Computed values

Cs1 Li1 Se1 Te1 (P3m1) by DFT-r2SCAN → hole mass (harmonic mean over directions) 1.165 m_e
ScCu2Ga/c-BN(001) interface by r2SCAN with HSE06 band edges (remark: this method failed its lab check) → electron barrier 3.15 eV, hole barrier 2.63 eV
F8 Hg1 Rb3 Tl3 (R-3m) by r2SCAN shifted to the HSE06 gap → onset of direct absorption at 1 per μm 4.31 eV, computed onset above band gap 0.20 eV, onset of direct absorption at 10 per μm 4.93 eV, direct absorption at 589 nm 0.00 per μm, efficiency of an ideal solar cell 0.5 μm thick by direct absorption 0.0 %
Hf1 Mo1 Pd1 Ti1 (P4mm) by DFT-HSE06 (remark: doubtful: it includes the strain energy of another functional's geometry) → formation energy -0.5 eV per atom
As1 Br1 Cl6 Cu1 (P1) by r2SCAN+rVV10 → energy above hull 80 meV/atom, cohesive energy 2.46 eV/atom, density 2.85 g/cm³
Nb2 Ru3 Sn2 (R3m), [1-100], [11-20] shear strain component = +0.75% by mTASK → computed band gap 0.4 eV
Br6 Sr1 Th1 (Pmma), thulium replacing thorium, in the growth environment that most promotes this defect by r2SCAN+rVV10 with HSE06 band edges (remark: further charges may be stable) → formation energy with Fermi level at valence band top (charge 0) 1.68 eV, formation energy with Fermi level at valence band top (charge -1) 2.65 eV
Ga3 In2 N5 (R3m), ε_[11-20] = -0.5%, uniaxial by DFT-r2SCAN → lattice constant c 41.10 Å, density 6.474 g/cm³, mean distance to the nearest neighbour 1.994 Å, shortest distance from In to its first shell of neighbours 2.098 Å, longest distance from In to its first shell of neighbours 2.175 Å, mean transverse strain 0.138 %